{"formula": "Ta2PdSe6", "sg": "C2/m", "case": "neutral Pd vacancy, 45-atom cell, from the pure elements", "xc": "r2SCAN+rVV10", "formation energy E_f [eV]": 2.2}
{"formula": "CaLa2Zn", "sg": "P4mm, tetragonal", "case": "neutral La-on-Ca antisite defect, 32-atom cell, from the pure elements", "xc": "MACE-MPA-0 (machine-learned potential)", "formation energy E_f [eV]": -0.1}
{"formula": "MgCu5", "sg": "F-43m, cubic", "case": "neutral Mg-on-Cu antisite defect (6-fold site), 48-atom cell, Cu-rich", "xc": "r2SCAN+D4", "formation energy E_f [eV]": 0.4}
{"formula": "Ca2CuZn2P3", "sg": "P6_3/mmc, hexagonal", "case": "neutral vacant P site, site 4f at 1/3 2/3 0.07, P-rich", "xc": "r2SCAN", "formation energy E_f [eV]": 3.5}